Calculated properties

tetragonal NbKO<sub>3</sub>
functional: DFT-LDA
cell volume (Z = 1): 62.19 Å³

WCrCl<sub>6</sub> [P2/m]
functional: r2SCAN+U
cell volume: 277.9 Å³
number of atoms in the cell: 8

ZrV2Ga4 [I4/mmm]
functional: SevenNet-l3i5 (machine-learned potential)
cell volume (14 atoms): 219.2 Å³

Cd<sub>4</sub>MgS<sub>3</sub>Se<sub>2</sub> [R3m]
functional: PET-MAD-S 1.6 (machine-learned potential)
cell volume (hexagonal axes): 784.0 Å³
number of formula units Z: 3

GaCu<sub>2</sub>Sc [P4/mmm]
functional: HSE
cell volume: 62.09 Å³
number of atoms in the cell: 4

Ru<sub>2</sub>La<sub>2</sub>Ca<sub>3</sub> [C2/m]
functional: r²SCAN
cell volume: 421.3 Å³
number of formula units Z: 2

Fe<sub>2</sub>NiSiO<sub>6</sub> [P-1]
functional: r2SCAN+U
cell volume (Z = 2): 209.2 Å³

Mg<sub>11</sub>As<sub>4</sub>Se<sub>5</sub> [I-4m2]
functional: r²SCAN
cell volume (40 atoms): 1002 Å³

TaNS [P3m1]
functional: r2SCAN+rVV10
cell volume: 49.47 Å³
number of formula units Z: 1

Ru<sub>2</sub>FeSrO<sub>6</sub> [Fm-3m]
functional: GGA-PBE
remark: doubtful
cell volume: 470.1 Å³
number of formula units Z: 4
volume per atom: 11.75 Å³

IrRh2Ni5 [I4/mmm]
functional: r²SCAN
cell volume: 193.5 Å³
number of atoms in the cell: 16

BiLu<sub>2</sub>O<sub>2</sub> [I4/mmm]
functional: HSE
cell volume: 192.2 Å³
number of formula units Z: 2